According to r2SCAN+U, Er2Cu2O5 (Pna21) has a TN (without 4f moments) of 23 K, a magnetic ordering temperature in the mean-field approximation with 4f moments omitted of 60 K, a θCW without 4f moments of 56 K, an energy span of the magnon dispersion of 59 meV, a maximum magnon velocity of 2.3 km/s and a minimum spin-wave velocity of 0.76 km/s.